Crystal; Space group; Functional; Remark; Result
rocksalt silver chloride; Fm-3m; r²SCAN; -; "conventional cell volume 170.1 Å³; number of atoms in the cell 8"
NaGe2; P-3m1; GGA-PBE; -; conventional cell volume (Z = 1) 73.19 Å³
Zr2S; P63/mmc; GFN1-xTB (tight binding); -; conventional cell volume (6 atoms) 148.8 Å³
Y2RuNiZn; Imm2; HSEsol; -; "conventional cell volume 185.5 Å³; number of formula units Z 2"
ScInCrF6; C2; SevenNet-l3i5 (machine-learned potential); -; "conventional cell volume 332.4 Å³; number of atoms in the cell 18; volume per atom 18.47 Å³"
WZrS4; Cmm2; GFN1-xTB (tight binding); doubtful: it relaxed to a cell whose proportions differ from the given one's by over 8%; conventional cell volume (Z = 2) 229.8 Å³
CoNiW2P4; P-3m1; rev-vdW-DF2; -; "conventional cell volume (Z = 1) 106.6 Å³; volume per atom 13.32 Å³"
silver copper sulfide; Cmcm; LDA; -; "conventional cell volume 203.6 Å³; number of formula units Z 4"
C6H4F8N2O6; P-1; rVV10; -; "conventional cell volume 271.9 Å³; number of atoms in the cell 26"
Re8CuSi5; P4/mmm; r²SCAN; -; "conventional cell volume 185.5 Å³; number of atoms in the cell 14"
Ba2ZrTiO6; P4/mmm; GGA-PBE; -; "conventional cell volume 142.0 Å³; number of formula units Z 1"
PbCdS2; P3m1; GGA-PBEsol; -; conventional cell volume (Z = 1) 116.5 Å³